Simulation summary

monoclinic Cd1 In4 S3 [P2/c] / DFT-PBEsol / conventional cell volume (Z = 2): 366.3 Å³
tetragonal Al4 In4 Si1 Sn1 Te8 [P-4] / r2SCAN+rVV10 / conventional cell volume: 585.2 Å³ / number of formula units Z: 1